MgMn3As2 (P4/nmm), double counting: fixed, kelvin: 600; PBEsol+DMFT at 600 K with a fixed double counting; magnetic ions' share of the states at the poorer edge of the gap by DMFT, taken as 0 if there is no gap or a wide band sets it: 0.0 %
spinel LiV2O4, j: 0.3, double counting: following, kelvin: 600; PBEsol+DMFT at 600 K with J = 0.3 eV; magnetic ions' share of the states at the poorer edge of the gap by DMFT, taken as 0 if there is no gap or a wide band sets it: 0.0 %
KRhO3 (Pm-3m), j: 0.2, double counting: following, kelvin: 600; PBEsol+DMFT at 600 K with J = 0.2 eV; magnetic ions' share of the states at the poorer edge of the gap by DMFT, taken as 0 if there is no gap or a wide band sets it: 0.0 %
Li2NbCoAs2 (P-4m2, no. 115), double counting: fixed, kelvin: 600; PBEsol+DMFT at 600 K with a fixed double counting; magnetic ions' share of the states at the poorer edge of the gap by DMFT, taken as 0 if there is no gap or a wide band sets it: 0.0 %